Computed values

r²SCAN+rVV10 run on ordered SiSe0.5S1.5 (Cm) finished: CV at 50 K = 18.3 J/(mol K), CV at 100 K = 33.3 J/(mol K), CV at 200 K = 52.2 J/(mol K), CV at 298 K = 61.8 J/(mol K), CV at 600 K = 71.1 J/(mol K), CV at 1000 K = 73.5 J/(mol K)
r2SCAN run on BiAsO3 (P21/c) finished: CV at 50 K = 29.5 J/(mol K), CV at 100 K = 55.5 J/(mol K), CV at 200 K = 85.0 J/(mol K), CV at 298 K = 100.5 J/(mol K), CV at 600 K = 117.0 J/(mol K), CV at 1000 K = 122.0 J/(mol K)
r2SCAN run on zinc diselenite (ZnSe2O5) (Pbcn) finished: CV at 50 K = 32.8 J/(mol K), CV at 100 K = 77.6 J/(mol K), CV at 200 K = 128.0 J/(mol K), CV at 298 K = 154.4 J/(mol K), CV at 600 K = 184.8 J/(mol K), CV at 1000 K = 193.6 J/(mol K)
r2SCAN run on BaPdSi (P2_13) finished: CV at 50 K = 29.4 J/(mol K), CV at 100 K = 50.4 J/(mol K), CV at 200 K = 65.7 J/(mol K), CV at 298 K = 70.5 J/(mol K), CV at 600 K = 73.8 J/(mol K), CV at 1000 K = 74.4 J/(mol K)
r2SCAN run on YCuSe2 (C2/m) finished: CV at 50 K = 36.8 J/(mol K), CV at 100 K = 72.0 J/(mol K), CV at 200 K = 91.2 J/(mol K), CV at 298 K = 96.0 J/(mol K), CV at 600 K = 98.8 J/(mol K), CV at 1000 K = 99.6 J/(mol K)
r²SCAN+U run on CoMoO3(SeO3)·H2O (P-1) finished: CV at 50 K = 34 J/(mol K), CV at 100 K = 86 J/(mol K), CV at 200 K = 158 J/(mol K), CV at 298 K = 199 J/(mol K), CV at 600 K = 252 J/(mol K), CV at 1000 K = 272 J/(mol K)
r2SCAN run on HfVGe (I4/mmm) finished: CV at 50 K = 16.2 J/(mol K), CV at 100 K = 42.6 J/(mol K), CV at 200 K = 63.6 J/(mol K), CV at 298 K = 69.3 J/(mol K), CV at 600 K = 73.5 J/(mol K), CV at 1000 K = 74.4 J/(mol K)
r²SCAN+U run on Mg3NiO4 (Pm-3m) finished: CV at 50 K = 5.6 J/(mol K), CV at 100 K = 37.6 J/(mol K), CV at 200 K = 112.0 J/(mol K), CV at 298 K = 150.4 J/(mol K), CV at 600 K = 184.8 J/(mol K), CV at 1000 K = 194.4 J/(mol K)
r2SCAN run on CNAS (Ca3Al3NbSi2O14) finished: CV at 50 K = 51 J/(mol K), CV at 100 K = 152 J/(mol K), CV at 200 K = 301 J/(mol K), CV at 298 K = 393 J/(mol K), CV at 600 K = 511 J/(mol K), CV at 1000 K = 547 J/(mol K)
r2SCAN run on Hg2Mo2O7 (P-1) finished: CV at 50 K = 60 J/(mol K), CV at 100 K = 113 J/(mol K), CV at 200 K = 178 J/(mol K), CV at 298 K = 212 J/(mol K), CV at 600 K = 253 J/(mol K), CV at 1000 K = 266 J/(mol K)
r²SCAN+rVV10 run on lead(IV) fluoride (PbF4) (I4/mmm) finished: CV at 50 K = 34.5 J/(mol K), CV at 100 K = 67.5 J/(mol K), CV at 200 K = 95.0 J/(mol K), CV at 298 K = 107.5 J/(mol K), CV at 600 K = 119.5 J/(mol K), CV at 1000 K = 123.0 J/(mol K)
r²SCAN+rVV10 run on C4H2O3 (P212121) finished: CV at 50 K = 31.5 J/(mol K), CV at 100 K = 51.3 J/(mol K), CV at 200 K = 76.5 J/(mol K), CV at 298 K = 101.7 J/(mol K), CV at 600 K = 154.8 J/(mol K), CV at 1000 K = 186.3 J/(mol K)